Calculated properties

Au$_{2}$AgAl [P4/mmm], (1 1 0) surface plane, 4.4 Å thick by HISS → theoretical energy band gap 0.00 eV
Ac$_{2}$HgO$_{4}$ [C2/m] by hybrid DFT (HSE06) → theoretical energy band gap 3.54 eV